DFT results

Calculations on rhombohedral Ag2F3 (R-3c) with DFT (r2SCAN) yield a cell volume (hexagonal axes) of 457.2 Å³ and a number of atoms in the cell of 30.

Calculations on orthorhombic WO(PO4) (P2_12_12_1) with r2SCAN+U yield a cell volume of 387.5 Å³ and a number of formula units Z of 4.